DFT results

Cu5Au3Zn3 in Cm
functional: r2SCAN
D(EF): 0.27 per eV per atom

MoTe₄Br in P-1
functional: r²SCAN + spin-orbit coupling
remark: The undoped crystal's own electrons and holes change the coefficient by 10 μV/K or more up to 10¹⁹ per cm³ at 900 K, and the second set's often at heavier doping and lower temperature too. Those values, of which some even have their sign reversed, hang on the gap, and on giving electrons and holes the same relaxation time. r2SCAN usually makes a gap too narrow. HSE06 gives these bands a gap of 1.29 eV
ni at 600 K: 2.2e+16 cm^-3
ni at 900 K: 9.5e+17 cm^-3

SrTeS₃ in Pna2₁
functional: r²SCAN+rVV10
formation energy relative to the convex hull: 25 meV per atom
cohesive energy of the solid: 3.75 eV/atom
ρ: 3.88 g cm⁻³
ΔEf with SOC: -1.003 eV/atom

CuAg₈ intermetallic in I4/mmm
functional: r2SCAN
bulk modulus B0: 108 GPa

AgBa₂SbO₆ in I4/m
functional: r2SCAN
11 component of the elastic stiffness tensor in Voigt notation: 216 GPa
12 component of the elastic stiffness tensor in Voigt notation: 83.4 GPa
13 component of the elastic stiffness tensor in Voigt notation: 82.9 GPa
33 component of the elastic stiffness tensor in Voigt notation: 123 GPa
44 component of the elastic stiffness tensor in Voigt notation: 26.2 GPa
66 component of the elastic stiffness tensor in Voigt notation: 90.3 GPa

C₄H₃₂Ca₃O₂₆P₂ in P-1
functional: r²SCAN+rVV10
formation energy relative to the convex hull: 59 meV per atom
cohesive energy of the solid: 4.28 eV/atom
ρ: 1.95 g cm⁻³

Fe in Fm-3m, +2.4% shear strain between [001] and [110]
functional: PBEsol+DMFT
largest long-lived d-shell local moment in the paramagnetic state: 0.594 μB
highest instantaneous on-site magnetic moment of the d electrons: 1.906 μB
quasi-particle mass in units of the bare band mass: 1.862

ZrTi5Fe6 in Cmmm
functional: r2SCAN
volume-normalized absorption cross section of a small nanosphere in water (400–700 nm): 6.7 μm²/μm³
volume-normalized absorption cross section of a small nanosphere in water (700–1350 nm): 2.7 μm²/μm³

hafnium platinum selenide (Hf₃PtSe₈) in P-3m1, -4.5% biaxial strain in the (0001) plane
functional: r²SCAN+D3(BJ)
lattice strain Δd/d0 of the (0001) planes: 2.795 %

rubidium iron telluride (RbFeTe₂) in C2/c
functional: GAM
formation energy per atom: -0.36 eV/atom

ZnGeP₁.₅As₀.₅ in I-42d, disordered solid solution
functional: r2SCAN
formation energy per atom: -0.27 eV/atom

monoclinic HfO₂ in P2₁/c, sulfur-on-oxygen substitution next to the hydrogen interstitial
functional: HSE06
remark: a level of S_O–H_i may be missing
transition level ε(+/3+) measured from the VBM: 1.83 eV
transition level ε(+/3+) measured down from the CBM: 3.86 eV
transition level ε(−/+) measured from the VBM: 4.05 eV
transition level ε(−/+) measured down from the CBM: 1.64 eV